DFT results

When eta2-AlCu [C2/m, no. 12] is calculated with DFT-r2SCAN, the calculated energy gap Eg of the lithium-filled host is 0.00 eV.